Simulation summary

monoclinic MnSc2Si2 (C2/m); DFT (r2SCAN); field gradient Vzz (Mn) -2.18 ×10²¹ V/m²; field gradient's asymmetry (Mn) 0.61; quadrupole coupling size (Mn) 17.4 MHz; highest NQR line (Mn) 4.90 MHz